Task: estimate the r²SCAN result for Mn2Ge (#139).
Answer: energy above hull 25 meV/atom, cohesive energy 3.60 eV/atom, states at Fermi level 0.51 per eV per atom, unenhanced Sommerfeld coefficient 3.60 mJ/(mol K²) and density 6.82 g/cm³

Q: What does PBEsol+DMFT give for W2Mn4GeSi (#123)?
A: The electronic heat capacity coefficient γ is 11.208 mJ/(mol K²).

Task: estimate the r²SCAN result for Pd3Pt3B2 (Cmcm).
Answer: energy above hull 23 meV/atom, cohesive energy 5.45 eV/atom, states at Fermi level 0.41 per eV per atom, unenhanced Sommerfeld coefficient 7.76 mJ/(mol K²), density 14.38 g/cm³ and formation energy with spin-orbit coupling -0.218 eV/atom

Q: What does r2SCAN+rVV10 give for CeBiOS2 (#129)?
A: The energy above hull is 6 meV/atom, the cohesive energy is 5.13 eV/atom, the states at Fermi level is 0.73 per eV per atom, the unenhanced Sommerfeld coefficient is 8.65 mJ/(mol K²), the density is 6.57 g/cm³ and the formation energy with spin-orbit coupling is -1.914 eV/atom.

Q: What does r²SCAN give for La2RuRh3As4 (#115)?
A: The energy above hull is 0.0 meV/atom, the cohesive energy is 5.22 eV/atom, the states at Fermi level is 0.42 per eV per atom, the unenhanced Sommerfeld coefficient is 9.8 mJ/(mol K²) and the density is 8.85 g/cm³.

Q: What does r²SCAN give for Ca2MgGa2 (#12)?
A: The energy above hull is 23 meV/atom, the cohesive energy is 2.74 eV/atom, the states at Fermi level is 0.66 per eV per atom, the unenhanced Sommerfeld coefficient is 7.80 mJ/(mol K²) and the density is 3.20 g/cm³.

Q: What does PBEsol+DMFT give for HfMoN (#129)?
A: The electronic heat capacity coefficient γ is 2.610 mJ/(mol K²).

Q: What does PBEsol+DMFT give for RuCo3Ni2 (#38)?
A: The electronic heat capacity coefficient γ is 96.90 mJ/(mol K²).

Q: What does PBEsol+DMFT give for Ti2GeN (#166)?
A: The electronic heat capacity coefficient γ is 6.540 mJ/(mol K²).

Task: estimate the r²SCAN result for V2NiAl (P4/mmm).
Answer: energy above hull 72 meV/atom, cohesive energy 4.70 eV/atom, states at Fermi level 1.00 per eV per atom, unenhanced Sommerfeld coefficient 9.44 mJ/(mol K²) and density 6.03 g/cm³

Task: estimate the PBEsol+DMFT result for a (111)-oriented film of Pt (around 9 angstroms thick, outermost platinum swapped out for palladium).
Answer: electronic heat capacity coefficient γ 5.685 mJ/(mol K²)

Q: What does PBEsol+DMFT give for Tb2Ni2Sn(1 0 0) (#127) (3.6 Å thin film)?
A: The electronic heat capacity coefficient γ is 7.540 mJ/(mol K²).